DFT (r2SCAN) predicts that S on O's site next to Zr on Hf's site in monoclinic HfO2 [P21/c] has a binding energy of the complex (positive = bound) for S_O^{4+} + Zr_Hf^{0} → (S_O–Zr_Hf)^{4+} of -0.02 eV, a binding energy of the complex (positive = bound) for S_O^{2+} + Zr_Hf^{0} → (S_O–Zr_Hf)^{2+} of 0.03 eV, a binding energy of the complex (positive = bound) for S_O^{0} + Zr_Hf^{0} → (S_O–Zr_Hf)^{0} of 0.04 eV and a binding energy of the complex (positive = bound) for S_O^{1-} + Zr_Hf^{0} → (S_O–Zr_Hf)^{1-} of 0.25 eV.